Calculated properties

| Crystal | Symmetry | Case | Functional | Remark | Result |
|---|---|---|---|---|---|
| ZnCaO₂ | No. 59 | +2.4% (001) biaxial strain | rigid-ion Morse (force field) | - | strain-induced change in total energy 10.24 meV per atom; average of the two in-plane principal stresses (tension taken as positive) 5.745 GPa |
| Cd₂SeTe | No. 156 | - | PET-OMAD-S (machine-learned potential) | - | lowest zone-centre optic mode frequency (negative when imaginary) 29.33 cm-1 |
| CdZn2Te3 | Cc | Te on Cd's site | DD-RSH-CAM | - | (+1/+2) charge transition level above the VBM 0.24 eV; (+1/+2) charge transition level below the CBM 2.21 eV; (0/+1) charge transition level above the VBM 0.67 eV; (0/+1) charge transition level below the CBM 1.79 eV; (-1/0) charge transition level above the VBM 1.64 eV; (-1/0) charge transition level below the CBM 0.82 eV |
| CsMgAsO₄·6H₂O | No. 216 | - | r2SCAN | has imaginary modes; without LO-TO splitting | highest optical phonon frequency at Γ 3307 cm-1 |
| Cu₃SrO₄ | No. 65 | -1.5% strain along [010], no Poisson relaxation | MACE-MPA-0 (machine-learned potential) | without LO-TO splitting | highest optical phonon frequency at Γ 529 cm-1 |
| AlPt₉Nb₂ | No. 123 | - | r2SCAN | - | EFG V_zz (Nb) 2.05 ×10²¹ V/m²; EFG asymmetry parameter η at the Nb site 0.00; unsigned quadrupole coupling constant (QCC) of Nb 15.9 MHz; highest NQR transition frequency for Nb 2.65 MHz; EFG V_zz (Al) 0.26 ×10²¹ V/m²; EFG asymmetry parameter η at the Al site 0.00 |
| Sn₂CrHf | No. 55 | - | r2SCAN | - | theoretical density 9.58 g/cc; energy relative to the most stable decomposition products 60 meV per atom; E_coh 4.23 eV atom⁻¹; DOS(E_F) 0.49 per eV per atom |
| caesium bismuthide | No. 225 | - | r2SCAN+rVV10 | - | bulk elastic modulus 12 GPa |
| 2H-molybdenum diselenide | - | N at the Se position (NSe), growth conditions giving the lowest defect formation energy | r2SCAN+rVV10 with HSE06 band edges | The perfect crystal gains by a distortion that a defect or a carrier set off in another calculation, so it is probably unstable at 0 K, and these numbers are for the undistorted form | energy of formation for net charge 0 with the electron chemical potential at the VBM 1.54 eV; energy of formation for net charge -1 with the electron chemical potential at the VBM 1.93 eV |
| Zn₂P₂S₇ | No. 5 | - | r2SCAN | - | mean Zn on-site force constant 101 N/m; mean P on-site force constant 362 N/m; mean S on-site force constant 164 N/m |
| a-Ti₀.₈Er₀.₂O₁.₆₃N₀.₁₈/monolayer molybdenum disulfide | - | - | r2SCAN with hybrid band edges | a learned potential made the glass; this method failed its lab check; 4f levels left out | CBO (Ti₀.₈Er₀.₂O₁.₆₃N₀.₁₈ relative to MoS₂) 0.804 eV; VBO (hole barrier) 1.172 eV |
| Cmcm Nb₂B₃(010) on a P6₃/mmc molybdenum disulfide (0001) substrate | - | - | r2SCAN+rVV10 | - | shortest distance across the interface 2.41 angstrom; interfacial dipole -0.75 eV |
| Al₃IrLa₃Ge₂ | No. 189 | - | r2SCAN | - | mean La Bader volume 22.3 Å³; mean Ir Bader volume 36.5 Å³; mean Al Bader volume 13.7 Å³; mean Ge Bader volume 29.4 Å³ |
| GaNi₄FeMnSi | No. 99 | (2+2) SL | HSEsol | - | net magnetic moment μ 1.12 Bohr magnetons per atom |
| TiAl(101) on Mo2N(101) (anti-anatase structure) | - | - | r2SCAN+rVV10 | this method failed its lab check | W_sep 4.23 J/m2; effective work of adhesion min(W_sep, 2γ_metal) 4.09 J/m2; equilibrium wetting angle θ_eq 0 ° |
| C₁₆H₁₄BrNO₄ | No. 4 | - | HSE06 | - | computed direct gap E_g^dir 4.80 eV; computed band gap including spin-orbit coupling 4.80 eV |